{"compound": "orthorhombic SrMg4In", "space_group": "Pmma", "method": "r²SCAN", "PDOS(EF) of strontium 4d orbitals per eV per atom of Sr": 0.67, "PDOS(EF) of indium 5s orbitals per eV per atom of In": 0.028, "PDOS(EF) of indium 5p orbitals per eV per atom of In": 0.28}
{"compound": "tetragonal ZnIn2SnAs4", "space_group": "I-42m", "system": "electron carriers", "method": "HSE06 + SOC", "peak thermoelectric power factor per relaxation time at 900 K for a thermopower magnitude of 100 μV/K or more [×10¹⁰ W/(m K² s)]": 3.9}
{"compound": "tetragonal V7Cu", "space_group": "I4/mmm", "method": "HSE06", "E_f [eV/atom]": 0.06}
{"compound": "monoclinic RbNbOBr2Cl2", "space_group": "C2", "method": "HSE06", "calculated band gap [eV]": 3.03}
{"compound": "tetragonal PdCrTaO6", "space_group": "P42nm", "method": "r²SCAN+U shifted to the HSE06 gap", "refractive index perpendicular to the c axis at 589 nm": 2.90, "refractive index nc at 589 nm": 3.04}
{"compound": "cubic Sc4GeTe3", "space_group": "Pm-3m", "method": "r²SCAN+rVV10", "net magnetization [μB/atom]": 0.00}
{"compound": "rhombohedral Sr2PdAl", "space_group": "R3m", "method": "r²SCAN+rVV10", "shear modulus [GPa]": 8.0, "tensile modulus [GPa]": 21.5, "Poisson ratio (ν)": 0.35, "density [g/cc]": 3.80, "incompressibility K [GPa]": 21.7, "AU": 1.1}
{"compound": "In0.3125Al0.6875Sb/MgSe0.3125Te0.6875 on Zn0.5625Cd0.4375Te(110)", "method": "HSE06 + SOC", "valence band offset Ev(first layer) − Ev(second layer) [eV]": 1.502, "calculated band gap of the first layer [eV]": 1.338, "calculated band gap of the second layer [eV]": 2.797}
{"compound": "GdTa0.25Nb0.75O4", "space_group": "C2/c", "system": "random alloy", "method": "r²SCAN", "mean first-shell distance R for Ta–O pairs [Å]": 1.89, "mean first-shell distance R for Nb–O pairs [Å]": 1.89}
{"compound": "hexagonal Cs2RbBi", "space_group": "P63/mmc", "method": "r²SCAN+rVV10", "effective hole mass parallel to the ab plane [m_e]": 1.5, "hole effective mass along the c axis [m_e]": 1.9}
{"compound": "rhombohedral ScHfP2", "space_group": "R-3m", "method": "PBEsol", "E_f [eV/atom]": -1.48}
{"compound": "orthorhombic RbGdNiO3", "space_group": "Cmcm", "method": "r²SCAN+U", "spacing between the uppermost valence band and the next one of like spin [eV]": 0.04}
{"compound": "rhombohedral Sn3Ge2SiN8", "space_group": "R3m", "method": "PBEsol", "calculated minimum direct band gap [eV]": 0.690}
{"compound": "orthorhombic TaC2H6TeCl5", "space_group": "Cmc21", "method": "r²SCAN+rVV10", "band center ε_5s − E_VBM of occupied Te states [eV]": -10.18, "occupation n_5p per Te atom": 3.7, "band center ε_5p − E_VBM of occupied Te states [eV]": -2.01, "occupation n_3p per Cl atom": 5.3, "band center ε_3p − E_VBM of occupied Cl states [eV]": -2.89}
{"compound": "rhombohedral Ba3In(BO3)3", "space_group": "R-3", "method": "r²SCAN", "max. phonon frequency [cm^-1]": 1320, "zone-center wavenumber νLO of the highest longitudinal mode [cm^-1]": 1313, "mean phonon frequency [cm^-1]": 452, "Debye temperature from the mean lattice vibrational frequency [K]": 867, "largest frequency gap in the phonon band structure [cm^-1]": 245, "phonon zero-point energy EZP [meV/atom]": 84.1}
{"compound": "trigonal LiInHfBr6", "space_group": "P-31c", "method": "r²SCAN+rVV10", "principal component of the electric field gradient at the lithium site [×10²¹ V/m²]": 0.00, "principal component of the electric field gradient at the indium site [×10²¹ V/m²]": -0.90, "EFG asymmetry parameter η at the In site": 0.00, "absolute value of the nuclear quadrupole coupling constant of indium [MHz]": 16.8, "frequency of the uppermost In NQR line [MHz]": 2.81, "principal component of the electric field gradient at the hafnium site [×10²¹ V/m²]": -1.21}